* Al4NiRu3 in Pmmm, #47: DFT (r2SCAN) TCR at room temperature 0.38 % per K, electrical resistivity at 77 K 1.1 uOhm cm, 8 nm wire resistivity at room temperature along the best of three axes 20 uOhm cm, current-weighted carrier mean free path ℓ (300 K) 14 nm, Drude lifetime τ_D at room temperature 18 fs, Wiedemann–Franz estimate of κ_e at room temperature 79 W m⁻¹ K⁻¹
* CaCuGa2Zn in I-4m2, #119: DFT (r2SCAN) unscreened free-carrier plasma energy ħω_p 6.63 eV, lowest unscreened intraband plasma energy over electric-field directions 6.29 eV, energy of the lowest-lying plasmon 13.16 eV, LSPR quality factor −ε′/ε″ (λ = 633 nm) 0.54, opaque-surface solar absorptance α_sol 33 %, visible light transmittance of a 10 nm film 36 %
* Cd3S2Te in Fdd2, #43: r2SCAN+rVV10 modulus of elasticity in shear 15 GPa, Young's modulus E 42 GPa
* La2O5Se in Aem2, #39, P = 2 GPa: DFT (PBEsol) lowest optical phonon frequency at Γ (imaginary shown as negative) -41.50 1/cm, mean electronic dielectric constant ε_∞ 4.176, polarization-averaged long-wavelength refractive index 2.044
* Ba3Ca in P-6m2: hybrid DFT (HSE06) V/N 61.5 A^3/atom
* MnPS3 in P-31m: r2SCAN+rVV10 1D u_rms(Mn) at 0 K 0.053 Å, 1D u_rms(P) at 0 K 0.046 Å, 1D u_rms(S) at 0 K 0.054 Å
* In2S3Zr in P2_1/m, #11: r2SCAN+rVV10 F_vib(50 K) 28 meV atom⁻¹, F_vib(100 K) 21 meV atom⁻¹, F_vib(200 K) -3 meV atom⁻¹, F_vib(298 K) -38 meV atom⁻¹, F_vib(600 K) -189 meV atom⁻¹, F_vib(1000 K) -449 meV atom⁻¹
* AsP3 in Pm, #6, two-dimensional (2D) nanosheet, 3 ML: r2SCAN+D3(BJ) (remark: doubtful) energy of cleavage 0.23 J/m^2